Zn<sub>5</sub>Y<sub>2</sub>Si (space group Cmcm, no. 63) by r2SCAN → modulus of rigidity 59.4 GPa, E 146 GPa, ν 0.23, density 6.13 g/cm^3, inverse volume compressibility 89.8 GPa, universal anisotropy factor A<sub>U</sub> 0.22